Compound, Symmetry, System, Functional, Remark, Density of states within about 0.2 eV of the Fermi energy [states/eV per atom], Spin polarization near E_F [%], Largest atomic spin magnetic moment [μ_B], Elastic strain energy [meV/atom], Direction-averaged in-plane stress σ_ip (positive for tension) [GPa]
Fe₈V, I4/mmm, under biaxial strain of -1.5% in the (001) plane, PBEsol, doubtful, 0.716, 18.90, 2.141, 4.789, -4.614